First-principles data

crystal	space group	functional	remark	magnetic moment [μB per formula unit]
Ra2AuHg	Fm-3m, no. 225	DFT (r2SCAN)	-	0.00
Sr2ScRuO6	P21/c, no. 14	DFT (r2SCAN)	-	0.00
Sr5RuO8	Pbam, no. 55	DFT-PBEsol	-	2.00
Cs2CaMgF6	P63/mmc	r2SCAN0	-	0.00
Bi6TiO8(PO4)2	C2, no. 5	r2SCAN+rVV10	-	0.00
CeGaO3	Pnma, no. 62	hybrid DFT (HSE06)	-	1.0
Na2WO4	Cmcm, no. 63	DFT (r2SCAN)	-	0.00
Na3Ga3SiSe8	P4/nbm, no. 125	r2SCAN+rVV10	-	0.00
BaLaFe4O7	I-4, no. 82	DFT-PBEsol	another spin order may be lower	17.00
La2InBi4	P-4m2, no. 115	r2SCAN+rVV10	-	0.00
CuTi(PO4)2	P1, no. 1	r2SCAN+U	-	0.33
HfMnCoPt	Pmmm	DFT (r2SCAN)	doubtful: it relaxed to a cell whose proportions differ from the given one's by over 8%; another spin order may be lower	5.24